Simulation summary

compound, space group, method, remark, result
monoclinic Cd4ZnBeTe6, "Cm, no. 8", PET-MAD-S 1.6 (machine-learned potential), -, unit cell volume (Z = 2) 755.7 Å³
tetragonal Al4Fe5Mn, "P4/mmm, no. 123", GGA-PBEsol, doubtful, unit cell volume (10 atoms) 112.9 Å³
ScZr3N, Pm-3m, LDA, -, unit cell volume (Z = 1) 89.18 Å³
orthorhombic VRbSe2, "Fddd, no. 70", r²SCAN+rVV10, -, unit cell volume 1939 Å³; number of formula units Z 16; volume per atom 30.29 Å³
orthorhombic Al2HgSb2Te, "Imm2, no. 44", r²SCAN, -, unit cell volume 373.6 Å³; number of formula units Z 2
RuIrPtCu, P3m1, GGA-PBEsol, -, unit cell volume (4 atoms) 54.65 Å³
Na2MoO4, Fd-3m, B3LYP, -, unit cell volume 771.1 Å³; number of atoms in the cell 56
trigonal ordered Hg0.5Zn0.5S, "P3m1, no. 156", PET-OMat-S+D3(BJ) (machine-learned potential), -, unit cell volume 270.3 Å³; number of atoms in the cell 12
monoclinic Hf3GeSi2N8, "Pm, no. 6", PET-MAD-S 1.6 (machine-learned potential), -, unit cell volume 192.5 Å³; number of formula units Z 1
tetragonal AlGaCaS4, "P4/nbm, no. 125", GGA-PBEsol, -, unit cell volume 297.8 Å³; number of formula units Z 2
rhombohedral Sb8Te9, "R-3m, no. 166", PBE+D3(BJ), -, "unit cell volume (hexagonal axes, 51 atoms) 1598 Å³"
Li2ZnGeS4, I-42m, GGA-PBEsol, -, unit cell volume 310.3 Å³; number of formula units Z 2; volume per atom 19.39 Å³
1T-TiTe2, -, LDA, -, unit cell volume (3 atoms) 73.04 Å³
CuTaS3, Pnma, HSE06+D3, -, unit cell volume (20 atoms) 374.2 Å³
CaPtSi2, P63/mmc, AM05, -, unit cell volume 142.1 Å³; number of formula units Z 2
L10 PtV, -, PET-OMAD-S (machine-learned potential), -, unit cell volume 27.50 Å³; number of formula units Z 1; volume per atom 13.75 Å³
hexagonal AlSr2SiC6, "P-6m2, no. 187", GGA-PBEsol, -, unit cell volume (Z = 1) 150.7 Å³
rock-salt PbSe, Fm-3m, HSE06, -, unit cell volume (Z = 4) 235.0 Å³; volume per atom 29.38 Å³
trigonal ZnAsSe, "P-3m1, no. 164", OFR2, -, unit cell volume (6 atoms) 150.7 Å³; volume per atom 25.12 Å³
SnGe3Pb6, R3m, GGA-PBEsol, -, unit cell volume (hexagonal axes) 1041 Å³; number of formula units Z 3; volume per atom 34.69 Å³
Fe3CoB3, I-4m2, r²SCAN, -, unit cell volume (14 atoms) 120.8 Å³; volume per atom 8.630 Å³
CdMgSSe, Pmm2, GGA-PBEsol, -, unit cell volume 101.1 Å³; number of formula units Z 1
tetragonal Cu8V, "I4/mmm, no. 139", GGA-PBEsol, not the ground state, unit cell volume 210.1 Å³; number of atoms in the cell 18
triclinic WLiNa3O5, "P-1, no. 2", r²SCAN, -, unit cell volume (Z = 2) 226.4 Å³
Hg2CaGe, Fm-3m, rev-vdW-DF2, -, unit cell volume 370.8 Å³; number of formula units Z 4
AgCoF4, Cmmm, r²SCAN+U, -, unit cell volume 165.7 Å³; number of formula units Z 2
orthorhombic Ga2TiZr2, "Immm, no. 71", r²SCAN, -, unit cell volume 190.6 Å³; number of formula units Z 2; volume per atom 19.06 Å³
orthorhombic NiPtCoFe, "Pmmm, no. 47", RPBE, -, unit cell volume (Z = 1) 51.21 Å³; volume per atom 12.80 Å³
tetragonal Co8LaSi5, "I4/mcm, no. 140", GGA-PBE, -, unit cell volume (56 atoms) 697.8 Å³; volume per atom 12.46 Å³
Sc2ZrTi3Mn2P4, Cm, GGA-PBEsol, -, unit cell volume 710.2 Å³; number of formula units Z 4; volume per atom 14.80 Å³
hexagonal Cu4Zr3Si2, "P-62m, no. 189", optB88-vdW, -, unit cell volume (Z = 1) 140.9 Å³; volume per atom 15.66 Å³
triclinic MnHg2RbBr8, "P-1, no. 2", r²SCAN+U+rVV10, -, unit cell volume 365.8 Å³; number of formula units Z 1; volume per atom 30.48 Å³